LiCoMnO<sub>4</sub> (lithium cobalt manganese oxide) (#91) was studied in r²SCAN+U, where its bulk elastic modulus equals 159 GPa.
intermetallic CrMn<sub>2</sub>Rh<sub>9</sub> (#123) was studied in r²SCAN, where its bulk elastic modulus equals 225 GPa.
Within r²SCAN, MgRu<sub>3</sub>B<sub>4</sub> (magnesium ruthenium boride) (#63) is found to have a bulk elastic modulus of 255 GPa.
Y<sub>4</sub>Se<sub>7</sub> (yttrium selenide) (#111) was studied in r²SCAN, where its bulk elastic modulus equals 76 GPa.
intermetallic CoPdAu<sub>2</sub>In (#156) was studied in PET-OMat-S (machine-learned potential), where its bulk elastic modulus equals 106 GPa.
Within r²SCAN+U, BiCuNiO<sub>4</sub> (bismuth copper nickel oxide) (#74) is found to have a bulk elastic modulus of 131 GPa.
Within r²SCAN, DyNiGe (dysprosium nickel germanide) (#62) is found to have a bulk elastic modulus of 114 GPa.
intermetallic ZrMnNi<sub>4</sub> (#216) was studied in r²SCAN, where its bulk elastic modulus equals 182 GPa.
Within r²SCAN, intermetallic HfNi<sub>8</sub> (#139) is found to have a bulk elastic modulus of 205 GPa.
intermetallic La<sub>3</sub>YNi<sub>8</sub> (#160) was studied in r²SCAN, where its bulk elastic modulus equals 114 GPa.
La2Zr2O5Se2 (I4/mmm) was studied in r²SCAN, where its bulk elastic modulus equals 112 GPa.
Within r²SCAN+rVV10, C<sub>13</sub>H<sub>18</sub>N<sub>2</sub>O<sub>4</sub> (#9) is found to have a bulk elastic modulus of 13 GPa.
Gd<sub>2</sub>Mn<sub>2</sub>O<sub>7</sub> (gadolinium manganese oxide) (#74) was studied in r²SCAN+U, where its bulk elastic modulus equals 198 GPa.
Within r²SCAN, Mg<sub>2</sub>Pd<sub>4</sub>SnSb (magnesium palladium tin antimonide) (#166) is found to have a bulk elastic modulus of 119 GPa.
Within r²SCAN+rVV10, RbGd<sub>2</sub>CuSe<sub>4</sub> (rubidium gadolinium copper selenide) (#63) is found to have a bulk elastic modulus of 50 GPa.
Within LDA, MgZrIrIn (F-43m) is found to have a bulk elastic modulus of 151 GPa.
Within r²SCAN, Pr<sub>2</sub>Co<sub>12</sub>P<sub>7</sub> (praseodymium cobalt phosphide) (#174) is found to have a bulk elastic modulus of 187 GPa.
Within r²SCAN, Ca<sub>3</sub>MnTa<sub>3</sub>N<sub>8</sub> (calcium manganese tantalum nitride) (#166) is found to have a bulk elastic modulus of 185 GPa.
Within r²SCAN, SrCa2AsN (P4/mmm) is found to have a bulk elastic modulus of 61 GPa.
intermetallic Sm<sub>2</sub>ZnGa (#123) was studied in PET-OMat-S (machine-learned potential), where its bulk elastic modulus equals 55 GPa.
intermetallic Fe<sub>3</sub>GaSn<sub>2</sub> (#191) was studied in r²SCAN, where its bulk elastic modulus equals 107 GPa.
V<sub>5</sub>GaC<sub>2</sub> (vanadium gallium carbide) (#71) was studied in r²SCAN+rVV10, where its bulk elastic modulus equals 235 GPa.
Within GGA-PBEsol, Ba<sub>2</sub>O<sub>4</sub>Sb (#139) is found to have a bulk elastic modulus of 106 GPa.
Cs<sub>2</sub>AgF<sub>5</sub> (cesium silver fluoride) (#123) was studied in HSE12s, where its bulk elastic modulus equals 17 GPa.